TM run on SnGe5 (P21/m) finished: average DOS within approximately ±0.4 eV of the Fermi level = 0.061 states/eV per atom
DFT-HSE06 run on triclinic C7H7NO5S (P-1) finished: calculated band gap Eg = 3.76 eV
DFT-r2SCAN run on rhombohedral MoV6 (R-3), (3-2-12) surface finished: surface energy per unit area = 3.02 J/m^2
r2SCAN+rVV10 run on Ba5S4I (C2/m) finished: shortest Ba–S bond length = 3.10 Å, shortest Ba–I bond length = 3.42 Å
DFT-r2SCAN run on tetragonal CuCa2NSe (P4/mmm) finished: energy above the convex hull = 83 meV per atom, cohesive energy Ec = 4.32 eV per atom, density ρ = 4.30 g/cm3
AMSET without the carriers' screening of phonons (r2SCAN's bands fitted to HSE06's, with spin-orbit coupling) run on half-Heusler RhScTe, temperature: 600, bands: hse06, carriers: holes, doping: 19 finished: hole mobility at 600 K (AMSET) = 133 cm² V⁻¹ s⁻¹, AMSET hole mobility along the second-best axis at 600 K = 133 cm² V⁻¹ s⁻¹, POP share of the total hole scattering rate at 600 K (pure crystal) = 95 %, intrinsic hole–polar-phonon scattering rate at 600 K = 40.5 per ps, μh (p = 10¹⁹ cm⁻³, 600 K, AMSET) = 102 cm² V⁻¹ s⁻¹, electrical conductivity σ computed with AMSET for 10¹⁹ cm⁻³ hole doping at 600 K = 163 S/cm
DFT-r2SCAN run on tetragonal PdBaGeSi2 (I4mm) finished: unscreened free-electron (Drude) plasma energy = 4.90 eV, smallest eigenvalue of the unscreened plasma frequency tensor = 3.52 eV, lowest plasmon energy ħω_pl = 12.60 eV, opaque-surface solar absorptance α_sol = 42 %, VLT (10 nm film) = 29 %, width of the hyperbolic region = 0.00 eV
r2SCAN+rVV10 run on rhombohedral AgCuPd2 (R-3m) finished: density ρ = 11.04 g/cm3, ΔE vs. competing phases = 28 meV per atom, cohesive energy Ec = 4.12 eV per atom, density of states at the Fermi level = 0.46 per eV per atom
DFT-HSE06 run on trigonal HgSb2 (P-3m1) finished: calculated band gap Eg = 0.00 eV
DFT-r2SCAN run on tetragonal Th2N2Te (I4/mmm), at 600 K finished: median speed of heat-carrying phonons along the lowest-κ direction = 1.6 km s⁻¹, median phonon scattering time for heat-carrying modes in the direction of poorest heat conduction = 8.9 ps
r2SCAN+rVV10 run on monoclinic ordered Cs1.5K0.5InBr3 (C2/m) finished: formation energy from the elements = -1.56 eV per atom
DFT-r2SCAN run on Ti5VFe4 (P4/mmm) finished: magnetization M = 0.00 Bohr magnetons per atom
DFT-r2SCAN run on hexagonal InTa2B (P63/mmc) finished: resistivity–mean free path product along the worst axis = 24.8 ×10⁻¹⁶ Ω m²
r2SCAN+rVV10 run on amorphous Hf61Ta33Nb6 oxide (remark: a learned potential made the glass) finished: density ρ = 8.581 g/cm3, elastic modulus = 128.872 GPa, avg. CN of cations = 6.237, mean bond distance = 2.061 Å, energy of formation = -3.417 eV per atom
DFT-r2SCAN run on Zr0.25Hf0.75VSi (P4/nmm), disordered solid solution finished: V/N = 15.9 Å³/atom
DFT-PBEsol run on Ir2SnGe (P-6m2), 1 + 1 superlattice finished: average DOS within approximately ±0.4 eV of the Fermi level = 0.370 states/eV per atom, Hill-averaged shear modulus GH = 59.42 GPa, Young's modulus (Voigt–Reuss–Hill average) = 161.3 GPa, Γ-point frequency of the computational cell's topmost phonon branch = 193.2 cm-1, ν (Hill average) = 0.357, polycrystalline longitudinal elastic wave velocity vl = 4.434 km s⁻¹